Simulation summary

| Compound | Symmetry | lab value | Method | Result |
|---|---|---|---|---|
| FeAlCrO4 | C2/c | - | r²SCAN+U | hull distance 0.0 meV per atom; density 4.67 g/cc |
| CsK2V3F12 | P-1 | - | r²SCAN+U | hull distance 45 meV per atom; density 3.17 g/cc |
| AgHgSBr | Pmma | AgHgSBr (orthorhombic): density 6.59 g/cm³ (X-ray density) | r²SCAN+rVV10 | hull distance 10 meV per atom; cohesive energy per atom 2.47 eV per atom; density 6.70 g/cc; ΔHf (incl. SOC) -0.357 eV per atom |
| LaTiOSe2 | C2/m, no. 12 | - | DFT-r2SCAN | hull distance 18 meV per atom; cohesive energy per atom 5.74 eV per atom; density 6.04 g/cc |
| UTa2OS6Cl6 | P-1, no. 2 | - | r²SCAN+rVV10 | hull distance 1 meV per atom; cohesive energy per atom 4.75 eV per atom; density 4.20 g/cc; ΔHf (incl. SOC) -1.501 eV per atom |
| CsAcMnTe3 | P21/m | - | r²SCAN+rVV10 | hull distance 43 meV per atom; cohesive energy per atom 3.96 eV per atom; density 5.18 g/cc; ΔHf (incl. SOC) -1.356 eV per atom |
| Ce3PuO8 | R-3m, no. 166 | - | DFT-r2SCAN | hull distance 0.0 meV per atom; cohesive energy per atom 6.84 eV per atom; density 8.23 g/cc; ΔHf (incl. SOC) -3.696 eV per atom |
| K2CdF4 | Pbam, no. 55 | - | DFT-r2SCAN | hull distance 0.0 meV per atom; cohesive energy per atom 3.67 eV per atom; density 3.68 g/cc |
| Li2CeYSe4 | P2/m, no. 10 | - | DFT-r2SCAN | hull distance 4 meV per atom; cohesive energy per atom 4.61 eV per atom; density 4.77 g/cc |
| Cs3NaCe3Te8 | R-3m, no. 166 | - | r²SCAN+rVV10 | hull distance 128 meV per atom; cohesive energy per atom 3.78 eV per atom; density 4.89 g/cc; ΔHf (incl. SOC) -1.350 eV per atom |
| LiPaCl5 | C2/c, no. 15 | - | r²SCAN+rVV10 | hull distance 71 meV per atom; cohesive energy per atom 4.33 eV per atom; density 3.30 g/cc; ΔHf (incl. SOC) -2.174 eV per atom |
| KAmGeS4 | P21, no. 4 | - | r²SCAN+rVV10 | hull distance 0.0 meV per atom; cohesive energy per atom 4.16 eV per atom; density 4.49 g/cc; ΔHf (incl. SOC) -1.330 eV per atom |
| cubic ZIS | Fd-3m, no. 227 | density 4.74 g/cm³ (spinel, prepared at 40 kbar and 670 K, quenched) | DFT-r2SCAN | hull distance 0.0 meV per atom; cohesive energy per atom 3.41 eV per atom; density 4.67 g/cc |
| Cs3NpO2Cl4 | C2/c, no. 15 | Cs3NpO2Cl4 (phase not stated): formation enthalpy -2449.1 kJ/mol (298.15 K) | r²SCAN+rVV10 | hull distance 11 meV per atom; cohesive energy per atom 4.42 eV per atom; density 4.29 g/cc; ΔHf (incl. SOC) -2.607 eV per atom |
| CaMnMo2O8 | I-4m2, no. 119 | - | r²SCAN+U | hull distance 82 meV per atom; density 4.09 g/cc |
| Sr2B5O9(OH) | P21/c | - | DFT-r2SCAN | hull distance 0.0 meV per atom; cohesive energy per atom 6.37 eV per atom; density 3.35 g/cc |
| CsVS2 | C2/c, no. 15 | - | r²SCAN+rVV10 | hull distance 66 meV per atom; cohesive energy per atom 4.32 eV per atom; density 3.53 g/cc |
| Na2Mg2P3O9N | P213, no. 198 | - | DFT-r2SCAN | hull distance 0.0 meV per atom; cohesive energy per atom 5.22 eV per atom; density 2.91 g/cc |
| SrPb3S4 | Cmmm | - | r²SCAN+rVV10 | hull distance 10 meV per atom; cohesive energy per atom 4.07 eV per atom; density 6.55 g/cc; ΔHf (incl. SOC) -1.028 eV per atom |
| CaCu2SiSe4 | I-42m, no. 121 | - | DFT-r2SCAN | hull distance 64 meV per atom; cohesive energy per atom 3.88 eV per atom; density 4.60 g/cc |
| Na2VBr4 | Cmmm, no. 65 | - | r²SCAN+U+rVV10 | hull distance 18 meV per atom; density 3.61 g/cc |
| P2S7 | P-1, no. 2 | - | r²SCAN+rVV10 | hull distance 0.0 meV per atom; cohesive energy per atom 3.36 eV per atom; density 2.22 g/cc |
| Y3BiTe | Pnma | - | r²SCAN+rVV10 | hull distance 36 meV per atom; cohesive energy per atom 4.69 eV per atom; density 6.78 g/cc; ΔHf (incl. SOC) -1.062 eV per atom |
| BaCeO2I | Cmcm, no. 63 | - | r²SCAN+U | hull distance 33 meV per atom; density 5.49 g/cc |
| Rb2PbSnBi2 | P3m1, no. 156 | - | r²SCAN+rVV10 | hull distance 16 meV per atom; cohesive energy per atom 2.57 eV per atom; density 6.21 g/cc; ΔHf (incl. SOC) -0.347 eV per atom |
| Ba2MgGa2 | Immm | - | DFT-r2SCAN | hull distance 63 meV per atom; cohesive energy per atom 2.65 eV per atom; density 4.33 g/cc |
| Sr2MgH6 | P-3m1, no. 164 | - | DFT-r2SCAN | hull distance 5 meV per atom; cohesive energy per atom 2.69 eV per atom; density 3.15 g/cc |
| Li2TaNbO6 | P4mm, no. 99 | - | DFT-r2SCAN | hull distance 91 meV per atom; cohesive energy per atom 6.24 eV per atom; density 5.13 g/cc; ΔHf (incl. SOC) -2.779 eV per atom |
| C7H5FN2S | P21/c, no. 14 | - | r²SCAN+rVV10 | hull distance 244 meV per atom; cohesive energy per atom 5.10 eV per atom; density 1.69 g/cc |
| HgIn2NpBr6 | R3, no. 146 | - | r²SCAN+rVV10 | hull distance 161 meV per atom; cohesive energy per atom 3.03 eV per atom; density 4.90 g/cc; ΔHf (incl. SOC) -1.031 eV per atom |
| C14H14N4O3 | P-1 | - | r²SCAN+rVV10 | hull distance 351 meV per atom; cohesive energy per atom 4.87 eV per atom; density 1.49 g/cc |
| Cs3ScSb2 | Ibam, no. 72 | - | r²SCAN+rVV10 | hull distance 0.0 meV per atom; cohesive energy per atom 2.81 eV per atom; density 4.09 g/cc; ΔHf (incl. SOC) -0.789 eV per atom |